Simulation summary

## SrZn2Cl4F2 [C2/m]
DFT (r2SCAN) results
average nearest-neighbor distance for fluorine atoms: 2.067 Å
average nearest-neighbor distance for chlorine atoms: 2.433 Å